DFT results

spinel CdAl2O4 was studied in HSE06 hybrid DFT (remark: or more), where its minimum same-k energy spacing from the lowest conduction band to the next near the conduction band minimum in HSE06 equals 3 eV.